DFT (r2SCAN) run on SnP (I4mm) finished: total magnetic moment = 0.00 μB per formula unit